At the PBE+U level, Cd2FePO6 in Cmc21 shows a net magnetic moment of 0.00 μB/formula unit.

According to r²SCAN+rVV10, TlAcMnSe3 in P21/m has a total spin moment of 0.00 μB per formula unit.